DFT results

crystal	space group	theory	remark	result
Zr<sub>3</sub>Ti<sub>3</sub>P<sub>2</sub>S<sub>4</sub>	P3m1	DFT-r2SCAN	the magnetic order is undecided	net moment per formula unit 1.62 μB
Cu<sub>2</sub>GaVS<sub>4</sub>	I-4	revTPSS	another spin order may be lower	magnetic moment per formula unit 2.0 μB
Sc<sub>6</sub>Au<sub>5</sub>Cd	Cmmm	DFT-r2SCAN	-	net magnetic moment 0.00 μB per formula unit
LiMn<sub>3</sub>Fe<sub>2</sub>O<sub>8</sub>	R3m	DFT-PBE	another spin order may be lower	net magnetic moment per formula unit 12.00 μB
Cs<sub>2</sub>SbBr<sub>6</sub>Cl	Fm-3m	HSEsol	-	total magnetic moment 0.00 μB/formula unit
Mn<sub>2</sub>FeNi	P4mm	DFT-PBEsol	doubtful; other calculations of this phase find no net moment	total spin moment per formula unit 2.20 μB
NiAuF6	R-3	r²SCAN+U	-	magnetic moment 1.00 μB/formula unit
Li<sub>3</sub>IrH	P-6m2	DFT-r2SCAN	-	magnetic moment 0.00 μB per formula unit
TbRuGa3	Pm-3m	DFT-r2SCAN	4f moments left out	magnetic moment 0.00 μB/formula unit
Ti<sub>2</sub>RuBeP<sub>2</sub>	Pmc2<sub>1</sub>	r²SCAN+rVV10	-	total magnetic moment per formula unit 0.00 μB
BaPbTeO6	P312	r²SCAN+rVV10	-	magnetic moment 0.00 μB/formula unit
Cs<sub>2</sub>RbAs	F-43m	DFT-r2SCAN	-	net magnetic moment per formula unit 0.00 μB
SrYMnFeO<sub>6</sub>	P-1	r²SCAN+U	-	net magnetic moment per formula unit 8.0 μB
AuI2Br	C2/m	r²SCAN+rVV10	-	total spin moment per formula unit 0.00 μB
RhPt2Ni5	I4/mmm	DFT-PBEsol	another spin order may be lower	total spin moment per formula unit 3.99 μB
RbCuGaF6	P312	DFT-PBEsol	another spin order may be lower	net moment 1.00 μB per formula unit
Co2Pd3Ni4	C2/m	DFT-HSE06	-	magnetic moment 8.32 μB per formula unit
NbPdZn<sub>2</sub>	C2/m	DFT-r2SCAN	-	net moment 0.00 μB/formula unit
TeO<sub>2</sub>	Ama2	r²SCAN+rVV10	-	net magnetic moment 0.00 μB per formula unit
GdNi2B2	C2/c	PBE+U	-	magnetic moment per formula unit 7.18 μB
CsGaSnTe4	C2	r²SCAN+rVV10	-	magnetic moment 0.00 μB/formula unit
NaLiPtCuSn<sub>2</sub>	P2<sub>1</sub>/c	DFT-r2SCAN	-	net magnetic moment per formula unit 0.00 μB
AgTa2O6	C2/m	DFT-r2SCAN	-	net magnetic moment per formula unit 0.00 μB
trirutile V<sub>2</sub>WO<sub>6</sub>	-	r²SCAN+U	-	total magnetic moment 0.00 μB per formula unit
CaCu<sub>9</sub>Si<sub>2</sub>	I4<sub>1</sub>/amd	DFT-r2SCAN	-	magnetic moment per formula unit 0.00 μB
ZrCoNiGa	Imm2	DFT-r2SCAN	another spin order may be lower	net moment 1.99 μB/formula unit
BaFe<sub>3</sub>O<sub>4</sub>	Cmmm	EV93	doubtful; another spin order may be lower	total spin moment 8.03 μB per formula unit
Bi<sub>2</sub>IrO<sub>6</sub>	P4<sub>2</sub>/mnm	DFT-r2SCAN	-	net magnetic moment per formula unit 0.00 μB
W3VS8	P-6m2	DFT-PBE	another spin order may be lower	total magnetic moment per formula unit 0.76 μB
Ba2Mg2WSb2O12	P312	DFT-r2SCAN	-	net moment per formula unit 0.00 μB
FeSb<sub>2</sub>	Pnnm	DFT-r2SCAN	-	magnetic moment 0.42 μB per formula unit
Cu<sub>2</sub>HgGeTe<sub>4</sub>	I-4	DFT-r2SCAN	-	total magnetic moment per formula unit 0.00 μB